Computed values

compound  symmetry  method  remark  result  expt.
MgZnS2  I-42d  r2SCAN  -  ΔE_hull 27 meV per atom; cohesion energy 3.58 eV atom⁻¹; ρ_calc 3.03 g/cc  -
cubic Ga₃AlN₄  P4̄3m  r2SCAN  -  ΔE_hull 12 meV per atom; cohesion energy 4.79 eV atom⁻¹; ρ_calc 5.45 g/cc  -
orthorhombic LaAc₂CuS₅  Cmc2₁  r2SCAN  -  ΔE_hull 18 meV per atom; cohesion energy 5.44 eV atom⁻¹; ρ_calc 6.11 g/cc; ΔEf with SOC -2.146 eV atom⁻¹  -
triclinic BaCa₂CuF₈  P1̄  r2SCAN+U  -  ΔE_hull 89 meV per atom; ρ_calc 4.01 g/cc  -
monoclinic Na₃NdAc₂Te₆  C2/m  r2SCAN+rVV10  4f levels left out  ΔE_hull 5 meV per atom; ρ_calc 5.64 g/cc; ΔEf with SOC -1.602 eV atom⁻¹  -
orthorhombic Ga₂Te₃ (gallium(III) telluride)  Imm2  r2SCAN+rVV10  -  ΔE_hull 11 meV per atom; cohesion energy 3.09 eV atom⁻¹; ρ_calc 5.54 g/cc; ΔEf with SOC -0.364 eV atom⁻¹  Ga2Te3 (F-43m): cohesive energy = 3.04 eV per atom (heats of formation), formation enthalpy = -199 kJ/mol (298 K, calorimetry); Ga2Te3 (zinc blende, F-43m): density = 5.57 g/cm³
orthorhombic PdGeS₃  Cmc2₁  r2SCAN+rVV10  -  ΔE_hull 75 meV per atom; cohesion energy 3.90 eV atom⁻¹; ρ_calc 4.26 g/cc  PdGeS3 (monoclinic): density = 4.298 g/cm³ (X-ray density)
rhombohedral Cs₅Rb₃Cl₈  R3̄m  r2SCAN+rVV10  -  ΔE_hull 31 meV per atom; cohesion energy 3.34 eV atom⁻¹; ρ_calc 3.20 g/cc  -
triclinic AgReCl₄  P1̄  r2SCAN+rVV10  -  ΔE_hull 38 meV per atom; cohesion energy 3.53 eV atom⁻¹; ρ_calc 5.12 g/cc; ΔEf with SOC -0.782 eV atom⁻¹  -
NiGeS  Pca21  r2SCAN  -  ΔE_hull 11 meV per atom; cohesion energy 4.24 eV atom⁻¹; ρ_calc 6.11 g/cc  -
monoclinic Zr₂Ir₂SbAs  Pm  r2SCAN  -  ΔE_hull 16 meV per atom; cohesion energy 6.24 eV atom⁻¹; ρ_calc 10.48 g/cc; ΔEf with SOC -1.056 eV atom⁻¹  -
Ni2Fe3Cr(PO4)6  R3  r2SCAN+U  -  ΔE_hull 42 meV per atom; ρ_calc 3.54 g/cc  -